Calculated properties

compound  symmetry  functional  remark  result
Ag5BiSe4  Immm  r2SCAN + spin-orbit coupling  The undoped crystal's own electrons and holes change the coefficient by 10 μV/K or more up to 10¹⁹ per cm³ at 300 K, up to 10²⁰ at 600 K and up to 10²⁰ at 900 K, and the second set's often at heavier doping and lower temperature too. Those values, of which some even have their sign reversed, hang on the gap, and on giving electrons and holes the same relaxation time. r2SCAN usually makes a gap too narrow. HSE06 gives these bands a gap of 0.43 eV  intrinsic conductivity per unit relaxation time (σ/τ) at T = 300 K 0.95 ×10¹⁸ per Ω m s; intrinsic conductivity per unit relaxation time (σ/τ) at T = 600 K 4.9 ×10¹⁸ per Ω m s; intrinsic conductivity per unit relaxation time (σ/τ) at T = 900 K 11 ×10¹⁸ per Ω m s
SnPdSe4  No. 12  r2SCAN + spin-orbit coupling  The undoped crystal's own electrons and holes change the coefficient by 10 μV/K or more up to 10¹⁹ per cm³ at 300 K, up to 10¹⁹ at 600 K and up to 10²⁰ at 900 K, and the second set's often at heavier doping and lower temperature too. Those values, of which some even have their sign reversed, hang on the gap, and on giving electrons and holes the same relaxation time. r2SCAN usually makes a gap too narrow. HSE06 gives these bands a gap of 0.32 eV  ratio of electrical conductivity to relaxation time along the highest-conductivity axis at 300 K without doping 0.58 ×10¹⁸ per Ω m s; ratio of electrical conductivity to relaxation time along the highest-conductivity axis at 600 K without doping 3.6 ×10¹⁸ per Ω m s; ratio of electrical conductivity to relaxation time along the highest-conductivity axis at 900 K without doping 8.1 ×10¹⁸ per Ω m s; electrical conductivity divided by relaxation time (undoped, second-best conducting axis, 300 K) 0.31 ×10¹⁸ per Ω m s; electrical conductivity divided by relaxation time (undoped, second-best conducting axis, 600 K) 2.2 ×10¹⁸ per Ω m s; electrical conductivity divided by relaxation time (undoped, second-best conducting axis, 900 K) 5.6 ×10¹⁸ per Ω m s
Ag3Sc3TiS8  R-3m  r2SCAN + spin-orbit coupling  The undoped crystal's own electrons and holes change the coefficient by 10 μV/K or more up to 10¹⁹ per cm³ at 900 K, and the second set's often at heavier doping and lower temperature too. Those values hang on the gap, and on giving electrons and holes the same relaxation time. r2SCAN usually makes a gap too narrow. HSE06 gives these bands a gap of 1.61 eV  intrinsic conductivity per unit relaxation time (σ/τ) at T = 600 K 0.0036 ×10¹⁸ per Ω m s; intrinsic conductivity per unit relaxation time (σ/τ) at T = 900 K 0.12 ×10¹⁸ per Ω m s
ordered Cd0.875Zn0.125Te  No. 216  HSE06 + spin-orbit coupling  -  intrinsic conductivity per unit relaxation time (σ/τ) at T = 900 K 0.0012 ×10¹⁸ per Ω m s
stannite-type ZnCu2GeS4  -  HSE06 + spin-orbit coupling  -  intrinsic conductivity per unit relaxation time (σ/τ) at T = 900 K 0.00023 ×10¹⁸ per Ω m s
CdAs2  No. 98  r2SCAN + spin-orbit coupling  The undoped crystal's own electrons and holes change the coefficient by 10 μV/K or more up to 10¹⁸ per cm³ at 600 K and up to 10¹⁹ at 900 K, and the second set's often at heavier doping and lower temperature too. Those values, of which some even have their sign reversed, hang on the gap, and on giving electrons and holes the same relaxation time. r2SCAN usually makes a gap too narrow. HSE06 gives these bands a gap of 0.93 eV  intrinsic conductivity per unit relaxation time (σ/τ) at T = 300 K 5.6e-06 ×10¹⁸ per Ω m s; intrinsic conductivity per unit relaxation time (σ/τ) at T = 600 K 0.011 ×10¹⁸ per Ω m s; intrinsic conductivity per unit relaxation time (σ/τ) at T = 900 K 0.18 ×10¹⁸ per Ω m s
Cr2MoSi6  No. 21  r2SCAN + spin-orbit coupling  The undoped crystal's own electrons and holes change the coefficient by 10 μV/K or more up to 10¹⁹ per cm³ at 600 K and up to 10²⁰ at 900 K, and the second set's often at heavier doping and lower temperature too. Those values hang on the gap, and on giving electrons and holes the same relaxation time. HSE06 gives these bands a gap of 1.10 eV  conductivity-to-relaxation-time ratio (undoped, a direction, 300 K) 0.00082 ×10¹⁸ per Ω m s; conductivity-to-relaxation-time ratio (undoped, a direction, 600 K) 0.15 ×10¹⁸ per Ω m s; conductivity-to-relaxation-time ratio (undoped, a direction, 900 K) 1.1 ×10¹⁸ per Ω m s; undoped electrical conductivity over relaxation time along the b axis at 300 K 0.00072 ×10¹⁸ per Ω m s; undoped electrical conductivity over relaxation time along the b axis at 600 K 0.12 ×10¹⁸ per Ω m s; undoped electrical conductivity over relaxation time along the b axis at 900 K 0.86 ×10¹⁸ per Ω m s
Ag2GeSiTe4  No. 42  HSE06 + spin-orbit coupling  -  intrinsic conductivity per unit relaxation time (σ/τ) at T = 300 K 0.00034 ×10¹⁸ per Ω m s; intrinsic conductivity per unit relaxation time (σ/τ) at T = 600 K 0.054 ×10¹⁸ per Ω m s; intrinsic conductivity per unit relaxation time (σ/τ) at T = 900 K 0.40 ×10¹⁸ per Ω m s
AgYBaSe3  No. 63  r2SCAN + spin-orbit coupling  -  intrinsic conductivity per unit relaxation time (σ/τ) at T = 900 K 0.00029 ×10¹⁸ per Ω m s
hexagonal GaTe  No. 194  HSE06 + spin-orbit coupling  -  conductivity-to-relaxation-time ratio (undoped, a direction, 600 K) 0.0017 ×10¹⁸ per Ω m s; conductivity-to-relaxation-time ratio (undoped, a direction, 900 K) 0.039 ×10¹⁸ per Ω m s; undoped conductivity σ along lattice vector c divided by scattering time τ at 600 K 0.0033 ×10¹⁸ per Ω m s; undoped conductivity σ along lattice vector c divided by scattering time τ at 900 K 0.073 ×10¹⁸ per Ω m s
Cd2Hg2MgSe5  No. 119  HSE06 + spin-orbit coupling  -  intrinsic conductivity per unit relaxation time (σ/τ) at T = 600 K 0.00083 ×10¹⁸ per Ω m s; intrinsic conductivity per unit relaxation time (σ/τ) at T = 900 K 0.025 ×10¹⁸ per Ω m s
monoclinic PdSe2  -  r2SCAN + spin-orbit coupling  The undoped crystal's own electrons and holes change the coefficient by 10 μV/K or more up to 10¹⁹ per cm³ at 300 K, up to 10²⁰ at 600 K and up to 10²¹ at 900 K, and the second set's often at heavier doping and lower temperature too. Those values, of which some even have their sign reversed, hang on the gap, and on giving electrons and holes the same relaxation time. r2SCAN usually makes a gap too narrow. HSE06 gives these bands a gap of 0.71 eV  intrinsic conductivity per unit relaxation time (σ/τ) at T = 300 K 0.46 ×10¹⁸ per Ω m s; intrinsic conductivity per unit relaxation time (σ/τ) at T = 600 K 5.4 ×10¹⁸ per Ω m s; intrinsic conductivity per unit relaxation time (σ/τ) at T = 900 K 15 ×10¹⁸ per Ω m s